First-principles data

NbS8Ta (P422), Se substituting for S (Se_S), 12.5% Se doping by DFT (r2SCAN) -> lattice parameter along the a axis 5.587 Å, unit-cell edge length c 6.196 Å, mean nearest-neighbor distance d_NN of the dopant site 2.323 Å, per-atom volume change ΔV/V_0 2.571 %